With r²SCAN, we obtain for Hf₆PtSb₂ [P6̄2m, No. 189] a lowest plasma frequency of any direction of 1.53 eV, a highest plasma frequency of any direction of 5.58 eV, a plasma frequency along a of 1.53 eV, a plasma frequency along b of 1.53 eV, a plasma frequency along c of 5.58 eV and a root-mean-square Fermi velocity of 4.47 10⁵ m/s.